Simulation summary

r²SCAN+rVV10 and r²SCAN run on Ag1 Al1 Ge1 Se4 [I-4] finished: largest longitudinal e = 0.16 C/m², largest longitudinal d = 2.9 pC/N, largest shear d = 5.5 pC/N, size of hydrostatic d = 0.0 pC/N, largest longitudinal g = 34.5 mV m/N, largest thickness coupling k2 = 0.4 %